Computed values

[r²SCAN] stannite-type CuZn₂InS₄: lowest optical phonon frequency at Γ (imaginary shown as negative) = 82.65 1/cm, mean κ_lat (T = 300 K) = 13.01 W/(m K), basal-plane (⊥ c) lattice thermal conductivity at T = 300 K = 13.06 W/(m K), phonon thermal conductivity along the c-axis at 300 K = 12.91 W/(m K), isotopically pure lattice thermal conductivity κ_pure at 300 K, averaged over x, y and z = 13.20 W/(m K)
[PET-OMAD-S (machine-learned potential)] ScAgZnAl (F4̄3m, No. 216): lowest optical phonon frequency at Γ (imaginary shown as negative) = 119.6 1/cm
[PBEsol] MgBeZn₂S₄ (P3m1, No. 156): lowest optical phonon frequency at Γ (imaginary shown as negative) = 56.27 1/cm, direction-averaged optical dielectric constant = 5.372, mean long-wavelength refractive index = 2.318, refractive index difference ne − no = 0.022
[PBEsol] WAlO₄ (C2/m, No. 12), biaxial ε∥ = -1%, (010) plane: lowest optical phonon frequency at Γ (imaginary shown as negative) = 144.1 1/cm
[PBEsol] Au3PSe4 (I-42m): lowest optical phonon frequency at Γ (imaginary shown as negative) = -25.13 1/cm
[PBEsol] HfRh₂Pt (P4/mmm, No. 123): lowest optical phonon frequency at Γ (imaginary shown as negative) = 124.4 1/cm
[r²SCAN] Zr2CoIr3In2 (C222), +3% biaxial strain in the (010) plane, other dimensions held: lowest optical phonon frequency at Γ (imaginary shown as negative) = 43.29 1/cm
[PET-OMAD-S (machine-learned potential)] ordered PdNi₂Zn₀.₅Cd₂.₅ (I4/mmm, No. 139): lowest optical phonon frequency at Γ (imaginary shown as negative) = 73.04 1/cm
[PET-OMat-S (machine-learned potential)] Ru₃RhAl₄ (Cmmm, No. 65): lowest optical phonon frequency at Γ (imaginary shown as negative) = 109.3 1/cm
[PET-MAD-S 1.6 (machine-learned potential)] Zn₂Ag₂Al (I4/mmm, No. 139): lowest optical phonon frequency at Γ (imaginary shown as negative) = 57.02 1/cm
[r²SCAN+D3(BJ)-ATM] Li₂TiCl₆ (R3̄, No. 148): lowest optical phonon frequency at Γ (imaginary shown as negative) = 97.02 1/cm, direction-averaged optical dielectric constant = 3.603, mean long-wavelength refractive index = 1.898, refractive index difference ne − no = -0.113
[r²SCAN] KMg₄Sb₃ (P4/mmm, No. 123), under an applied pressure of 2 GPa: lowest optical phonon frequency at Γ (imaginary shown as negative) = 59.89 1/cm
[PET-OMat-S+D3(BJ) (machine-learned potential)] SO₂Cl₂ (Fdd2, No. 43), under an applied pressure of 6 GPa: lowest optical phonon frequency at Γ (imaginary shown as negative) = -62.74 1/cm
[PBEsol] ordered Rb₀.₅K₂.₅P (P3m1, No. 156), biaxial ε∥ = +0.75%, (0001) plane: lowest optical phonon frequency at Γ (imaginary shown as negative) = 49.72 1/cm
[PET-OMat-S (machine-learned potential)] ordered Mg₀.₄Cd₀.₆S (R3̄m, No. 166), keeping the Mg₂Pb₃S₅ lattice: lowest optical phonon frequency at Γ (imaginary shown as negative) = -87.55 1/cm
[PBEsol] Ba₂MnH₇ (Cm, No. 8): lowest optical phonon frequency at Γ (imaginary shown as negative) = 65.51 1/cm
[r²SCAN+D3(BJ)] LiVF6 (C2/m), +2.4% uniaxial strain along [001]: lowest optical phonon frequency at Γ (imaginary shown as negative) = -38.87 1/cm, direction-averaged optical dielectric constant = 2.446, mean long-wavelength refractive index = 1.564
[r²SCAN] Pb₄PBiO (I4mm, No. 107), keeping the Ba₄PBiO lattice: lowest optical phonon frequency at Γ (imaginary shown as negative) = -129.4 1/cm
[SevenNet-l3i5+D3(BJ) (machine-learned potential)] ordered Ba₀.₂₅Ca₀.₇₅Se (Cmmm, No. 65): lowest optical phonon frequency at Γ (imaginary shown as negative) = 62.63 1/cm
[r²SCAN] KSnS₃ (P1̄, No. 2), biaxial ε∥ = -3%, (001) plane: lowest optical phonon frequency at Γ (imaginary shown as negative) = 64.26 1/cm
[r²SCAN] LaBi₂O₄Cl (P4/mmm, No. 123): lowest optical phonon frequency at Γ (imaginary shown as negative) = 51.82 1/cm
[r²SCAN+D3(BJ)] Cd₂Sc₃InO₈ (R3̄m, No. 166), biaxially strained by -3.6% in the (0001) plane, cell otherwise fixed: lowest optical phonon frequency at Γ (imaginary shown as negative) = 86.66 1/cm, direction-averaged optical dielectric constant = 4.162, mean long-wavelength refractive index = 2.040, refractive index difference ne − no = 0.039
[PET-OMat-S (machine-learned potential)] Hg₃HfTi₂N₆ (C2/m, No. 12): lowest optical phonon frequency at Γ (imaginary shown as negative) = 10.88 1/cm
[LDA] Ba3MgO (Pm-3m), +1% biaxial strain in the (001) plane: lowest optical phonon frequency at Γ (imaginary shown as negative) = 42.44 1/cm
[AM05] BaNi₂P₂ (I4/mmm, No. 139), under an applied pressure of 4.5 GPa: lowest optical phonon frequency at Γ (imaginary shown as negative) = 93.26 1/cm
[PET-OMat-S (machine-learned potential)] V₃Cr₅ (P4/mmm, No. 123): lowest optical phonon frequency at Γ (imaginary shown as negative) = 78.17 1/cm
[rVV10] GeS₂ (P2₁/c, No. 14): lowest optical phonon frequency at Γ (imaginary shown as negative) = 61.80 1/cm
[rVV10] TaPtSe3Te (Cm): lowest optical phonon frequency at Γ (imaginary shown as negative) = 64.32 1/cm
[PBEsol] In5P4Sb (I-4m2): lowest optical phonon frequency at Γ (imaginary shown as negative) = 35.80 1/cm
[PBEsol] FrK₃Br₄ (Cmmm, No. 65), keeping the FrK₃Cl₄ lattice: lowest optical phonon frequency at Γ (imaginary shown as negative) = 21.54 1/cm
[PBEsol] TlSb2O4Br (P4/mmm): lowest optical phonon frequency at Γ (imaginary shown as negative) = 52.18 1/cm, direction-averaged optical dielectric constant = 7.378, strong-absorption onset (α = 10 μm⁻¹) = 2.229 eV, spectral reflectance at 589 nm = 29.40 %, refractive index at 589 nm = 3.358, imaginary refractive index (589 nm) = 0.176
[PET-OMAD-S (machine-learned potential)] Cs₃K₂AgSb₂ (R3̄m, No. 166), biaxial ε∥ = -4.5%, (0001) plane: lowest optical phonon frequency at Γ (imaginary shown as negative) = 42.19 1/cm